We ran r2SCAN+SOC on free carriers (electrons) in GaSnSbO6 (P-31c, #163) and found that its highest power factor over relaxation time (300 K) is 1.9 ×10¹⁰ W/(m K² s), its highest power factor over relaxation time (600 K) is 5.3 ×10¹⁰ W/(m K² s) and its highest power factor over relaxation time (900 K) is 9.5 ×10¹⁰ W/(m K² s).